Computed values

DFT (r2SCAN) predicts that orthorhombic TiTaS [No. 59] has a formation energy per atom of -1.0 eV atom⁻¹.
r²SCAN+SOC gives monoclinic NbW4PtAl2 [No. 6] a formation energy per atom of -0.1 eV atom⁻¹.
DFT (r2SCAN) predicts that half-Heusler ZrIrAs [No. 216] has a formation energy per atom of -1.1 eV atom⁻¹.
r²SCAN+rVV10 gives monoclinic RhICl2 [No. 12] a formation energy per atom of -0.7 eV atom⁻¹.
r²SCANh gives triclinic GaSiS3 [No. 1] a formation energy per atom of -0.7 eV atom⁻¹.
DFT (PBEsol) gives monoclinic boron trisulfide [No. 14] a formation energy per atom of -0.4 eV atom⁻¹. When B2S3 (P21/c) is measured, the formation enthalpy is -60.3 kcal/mol (298.15 K, crystalline).
DFT (r2SCAN) predicts that Cu2HgTiS4 [I-42m] has a formation energy per atom of -0.7 eV atom⁻¹.
DFT (r2SCAN) predicts that rhombohedral Sr3MgPtO6 [No. 167] has a formation energy per atom of -2.5 eV atom⁻¹.